- BaSrRuTiO6 (I-4m2): PBE (remark: another spin order may be lower) net moment per formula unit 2.0 μB
- Ti4In2C (I4_1/amd): r2SCAN total magnetic moment per formula unit 1.43 μB
- LaMnSb2 (P4/nmm): AM05 total magnetization 0.00 μB per formula unit
- Sr3Si2As4 (C2/c): r2SCAN+rVV10 net moment per formula unit 0.00 μB